Calculated properties

According to r2SCAN, tetragonal BaPd2S3 (P41212) has a gap slope with pressure of 35.8 meV/GPa, a calculated gap slope with log volume of -2.05 eV, a calculated least direct gap slope with log volume of -2.97 eV and a hydrostatic bulk modulus of 57.4 GPa. According to HSE06 + spin-orbit coupling, CuPt-ordered InGaAs2 (R3m) has a undoped Seebeck coefficient (300 K) of -468 μV/K, a undoped Seebeck coefficient (600 K) of -256 μV/K and a undoped Seebeck coefficient (900 K) of -172 μV/K. According to r2SCAN, tetragonal Nb2VPt (P42/mmc) has a volume of 16.4 Å³ per atom. At the r2SCAN level, AcCuMgSe3 (P21/m) shows a volume of 24.1 Å³ per atom.